First-principles data

According to r2SCAN+rVV10, hexagonal BaNa2Nb4O8 [P63/mmc] has a calculated Kane energy of the transition across the least direct gap of 0.03 eV. At the r2SCAN+rVV10 level, rhombohedral AuCs3S2 [R-3c] shows an electron density of states mass of 0.61 m_e, an effective density of conduction states at 300 K of 1.2e+19 per cm³, a distance to the next conduction band of 0.63 eV, a hole mass of 2.6 m_e, a hole density of states mass of 3.7 m_e and an effective density of valence states at 300 K of 1.8e+20 per cm³. According to DFT (r2SCAN), tetragonal BaCa2InRh [P4/mmm] has a shear modulus of 20.1 GPa, a Young's modulus of 51.2 GPa, a Poisson ratio of 0.28, a density of 4.50 g/cm³, a hydrostatic bulk modulus of 37.7 GPa and a universal anisotropy index of 1.4. At the r2SCAN+U level, Cu2NiF6 [C2/m] shows a mean electron mass of 3.20 electron masses. At the DFT (r2SCAN) level, BaSr3O4 [Pm-3m] shows a mean electron mass of 0.51 electron masses. At the DFT (r2SCAN) level, Ag3Au12Zn [P4/mmm] shows an interband ε2 (3 eV) of 8.2 and an interband ε2 (5 eV) of 4.3. At the r2SCAN+rVV10 with HSE06 band edges level, the C_Sb defect in hexagonal AsBa2Li2Sb [P-6m2] shows a unpaired electrons (charge +1) of 2, a unpaired electrons (charge 0) of 1 and a unpaired electrons (charge -1) of 0.00. At the DFT (r2SCAN) level, orthorhombic BaO5SnSr2 [Immm] shows a mean electron mass of 0.40 electron masses. At the DFT (r2SCAN) level, TaRuZn [Cmcm] shows a nearest neighbours (Zn–Zn) of 2.51 Å, a nearest neighbours (Ru–Zn) of 2.61 Å and a nearest neighbours (Ta–Ru) of 2.62 Å. According to DFT (LDA), trigonal Hf2SSe5V [P3m1] (remark: doubtful: it includes the strain energy of another functional's geometry) has an energy of formation of -1.1 eV per atom. According to PET-OMat-S (machine-learned potential), cubic AuFe [Pm-3m] (remark: not the ground state) has an energy of formation of 0.2 eV per atom. According to DFT (r2SCAN), Heusler GeMnPd2 has a volume of 15 Å³ per atom.